Calculated properties

compound & space group & functional & result \\
\hline
CsLiBa2I6 & R3 & r2SCAN+rVV10 & cell volume (hexagonal axes, 30 atoms) 1466 Å³; volume per atom 48.88 Å³ \\
hexagonal Fr$_3$As & #194 & PBEsol & cell volume (8 atoms) 395.9 Å³ \\